Formula  Symmetry  Method  Result
LaMoO₄  C2/c  r2SCAN+U  frequency of the softest optical mode at the Brillouin-zone center 108 cm-1
zavaritskite (BiOF)  -  r2SCAN+rVV10  frequency of the softest optical mode at the Brillouin-zone center 45 cm-1; highest zone-centre vibrational frequency including the LO shift 591 cm-1